First-principles data

Task: estimate the r2SCAN meta-GGA result for Y₄Mg₃Fe in P4/mmm, No. 123.
Answer: resistivity times mean free path along best axis 18.9 ×10⁻¹⁶ Ω m²

Q: What does r2SCAN+rVV10 give for BaCuAgSb₂ in P4/nmm, No. 129?
A: The colour CIELAB (L*) is 68, the colour CIELAB (a*) is 1, the colour CIELAB (b*) is -7 and the colour CIELAB (C*) is 7.

Q: What does r2SCAN with spin-orbit coupling give for HfFe₄P₁₂ in Im3̄, No. 204?
A: The inversion energy by r2SCAN (negative if inverted) is 0.08 eV.

Q: What does PET-OMAD-S (machine-learned potential) give for La₃LuBiSb₃ in Amm2, No. 38 ((001) plane strained biaxially by -0.75%) (remark: doubtful: it relaxed to a cell whose proportions differ from the given one's by over 8%)?
A: The energy relative to the unstrained cell is 0.988 meV/atom and the mean in-plane stress, positive in tension is -0.601 GPa.

Task: estimate the r2SCAN meta-GGA result for NiPtCuAl in F4̄3m, No. 216.
Answer: cohesive energy with spin-orbit coupling 4.83 eV/atom

Q: What does r2SCAN meta-GGA give for TiSn₂ in I4/mcm, No. 140?
A: The mean Bader charge (Ti) is 1.01 e and the mean Bader charge (Sn) is -0.50 e.

Task: estimate the r2SCAN+U+rVV10 result for RbCdFe₂Cl₈ in C2/m, No. 12.
Answer: states at the Fermi level 0.68 per eV per atom

Task: estimate the evGW0@r2SCAN result for half-Heusler ZrNiGe ((001) plane strained biaxially by +3%).
Answer: calculated band gap 1.18 eV

Task: estimate the r2SCAN meta-GGA result for Y₂PdSi₃ in Fmmm, No. 69.
Answer: nearest neighbours (Pd–Si) 2.34 Å, nearest neighbours (Si–Si) 2.34 Å, nearest neighbours (Y–Si) 3.07 Å and nearest neighbours (Y–Pd) 3.11 Å

Task: estimate the r2SCAN meta-GGA result for Pr₄Si₃S₁₂ in R3c, No. 161.
Answer: isochoric specific heat at 298 K 0.401 J/(g K)

Task: estimate the r2SCAN+U+rVV10 result for CoCl₂·H₂O in Pna2₁, No. 33.
Answer: electron mass (along a) 33 m_e and electron mass (along c) 36 m_e

Task: estimate the r2SCAN meta-GGA result for Np₃As₄ in I4̄3d, No. 220.
Answer: states at Fermi level with spin-orbit coupling 0.75 per eV per atom

Task: estimate the r2SCAN+rVV10 result for Ca₂MgSb₂ in P2₁/c, No. 14.
Answer: mean Bader basin volume (Ca) 15.9 Å³, mean Bader basin volume (Mg) 7.2 Å³ and mean Bader basin volume (Sb) 54.9 Å³

Task: estimate the r2SCAN meta-GGA result for Sr5Sn2Ge in I4/mcm.
Answer: density 4.25 g/cm³, energy above competing phases 78 meV/atom, cohesive energy 3.09 eV/atom and states at Fermi level 0.47 per eV per atom

Task: estimate the r2SCAN+rVV10 result for C₁₄H₁₄N₄S₂ in P2₁/c, No. 14.
Answer: formation energy -0.01 eV per atom

Q: What does r2SCAN+U give for β-cobalt orthosilicate?
A: The field gradient Vzz (Si) is 2.90 ×10²¹ V/m² and the field gradient's asymmetry (Si) is 0.12.

Task: estimate the HSE06 hybrid DFT result for W(PO₄)F in C2/c, No. 15.
Answer: electronic permittivity 3.14, refractive index 1.77, birefringence 0.079, reflectance below the gap 0.078 and electronic polarisability 9.37 Å³ per formula unit

Q: What does AM05 give for the (001) surface of ScNbGe in P4/nmm (22.1 Å film)?
A: The surface energy is 1.20 J/m².

Q: What does r2SCAN meta-GGA give for Rh₃AuB in R3̄m, No. 166?
A: The states at Fermi level with spin-orbit coupling is 0.82 per eV per atom.

Task: estimate the HSE06 hybrid DFT result for NiCl2F2 in P4/mbm.
Answer: sizes of the largest moments within atomic spheres (Ni) 1.72 μB

Q: What does r2SCAN+rVV10 give for C12H14CoN4O5Se2 in P-1?
A: The mean Bader basin volume (Co) is 9.0 Å³, the mean Bader basin volume (C) is 10.8 Å³, the mean Bader basin volume (O) is 16.0 Å³, the mean Bader basin volume (N) is 13.4 Å³, the mean Bader basin volume (H) is 4.1 Å³ and the mean Bader basin volume (Se) is 37.3 Å³.

Q: What does LDA (VWN) give for NbMo₂Pt in Ama2, No. 40?
A: The calculated band gap is 0.00 eV.

Q: What does r2SCAN+rVV10 give for KGdTe₂ in R3̄m, No. 166 (temp. 300 K)?
A: The median free path (heat carriers) is 21 nm, the median speed (heat carriers) is 1.4 km/s and the median lifetime (heat carriers) is 14 ps.

Task: estimate the HSE06 hybrid DFT result for interstitial Ge diffusion in aluminum nitride (wurtzite, q = 0) (remark: r2SCAN's value in the smaller cell, where this and the later corrections are taken, differs from the larger cell's by 0.27 eV; this method missed its lab check).
Answer: migration barrier (within the (0 0 1) plane) 1.13 eV

Task: estimate the r2SCAN+rVV10 and r2SCAN result for CdI2-type magnesium iodide.
Answer: strongest infrared line 174 cm-1, strongest infrared line's intensity 540 km/mol, total infrared intensity 654 km/mol and highest polar longitudinal frequency 291 cm-1

Task: estimate the r2SCAN meta-GGA result for BiRu2O6 in P-31m.
Answer: formation energy -1.17 eV per atom

Q: What does MS1 give for WRh₂Co in Cmcm, No. 63?
A: The density of states within about 0.2 eV of the Fermi level is 0.828 states/eV per atom.

Task: estimate the r2SCAN+rVV10 result for glassy GeTeSe (atomic ratio Ge:Te:Se = 32:40:28) (remark: a learned potential made the glass; this method failed its lab check; its conductivities tend to be low).
Answer: Allen-Feldman thermal conductivity at 300 K 0.132 W/(m K) and thermal diffusivity at 300 K 0.108 mm²/s

Q: What does BLYP give for Ba4BiO6 in R-3c (-1.2% biaxial strain in the (10-10) plane)?
A: The density of states within about 0.4 eV of the Fermi level is 0.236 states/eV per atom.

Q: What does HSE06 with spin–orbit coupling give for the junction between SiGe (Ge fraction 0.75) and germanium grown on Si₀.₂₅Ge₀.₇₅(001)?
A: The electron barrier from the first layer into the second is 0.0336 eV, the hole barrier from the first layer into the second is -0.254 eV, the calculated first layer's gap is 0.925 eV and the calculated second layer's gap is 0.704 eV.

Q: What does r2SCAN with spin–orbit coupling give for KMg₆(P₃O₁₀)(P₂O₇)₂ in P2₁/m, No. 11?
A: The valence spin splitting is 0.00 meV, the valence spin splitting coefficient α is 0.00 eV Å, the conduction spin splitting is 0.00 meV and the conduction spin splitting coefficient α is 0.00 eV Å.

Task: estimate the r2SCAN+rVV10 result for the (10-11) surface of CaAs2O6 in P-31m.
Answer: surface semilocal ionisation energy 8.26 eV and surface semilocal electron affinity 3.75 eV